Computed values

Formula; Space group; Theory; Result
α-Ca; -; PET-OMat-S (machine-learned potential); "unit cell volume 168.2 Å³; number of atoms in the cell 4"
Ag2MnCO2F6; P-1; r²SCAN; unit cell volume (Z = 1) 184.7 Å³